Q: What does HISS give for Co5In2Ni (space group R3m) (+1% biaxial strain in the (10-10) plane)?
A: The computed band gap is 0.00 eV.

Q: What does BLYP give for ZnCdMg4S6 (space group P2/m, no. 10)?
A: The enthalpy of formation is -1.16 eV/atom.

Task: estimate the DFT (r2SCAN) result for ZnRh5Sc6 (space group Immm, no. 71).
Answer: interband part of Im ε(ω) at a photon energy of 3 eV 7.8 and interband part of Im ε(ω) at a photon energy of 5 eV 12

Task: estimate the DFT (r2SCAN) result for F substituting for O (3-fold site) in NiZnGeO4 (space group Cmcm) (12.5% F) (remark: not the ground state).
Answer: total spin magnetic moment of the cell 3.014 μB and largest atomic spin magnetic moment 1.688 μB